Computed values

ThMnCuGe2 [P42/mmc, No. 131] by DFT (r2SCAN) -> largest local moment 3.48 Bohr magnetons, volume magnetization μ0M 0.43 T, abs((N_↑ − N_↓)/(N_↑ + N_↓)) at EF 32 %, energetic preference for ferromagnetism over the lowest-lying alternative ordering 101.1 meV per magnetic atom
MoIBr3 [P2/m, No. 10] by r²SCAN+rVV10 -> largest local moment 1.96 Bohr magnetons, volume magnetization μ0M 0.00 T, energetic preference for ferromagnetism over the lowest-lying alternative ordering -153 meV per magnetic atom
K2CuAuF6 [I4/mmm, No. 139] by DFT (r2SCAN) -> largest local moment 0.72 Bohr magnetons, volume magnetization μ0M 0.00 T, abs((N_↑ − N_↓)/(N_↑ + N_↓)) at EF 0.0 %, energetic preference for ferromagnetism over the lowest-lying alternative ordering -101 meV per magnetic atom
LiTiIn2 [P4/mmm, No. 123] by DFT (r2SCAN) -> largest local moment 0.40 Bohr magnetons, volume magnetization μ0M 0.08 T, abs((N_↑ − N_↓)/(N_↑ + N_↓)) at EF 38 %, energetic preference for ferromagnetism over the lowest-lying alternative ordering 7.4 meV per magnetic atom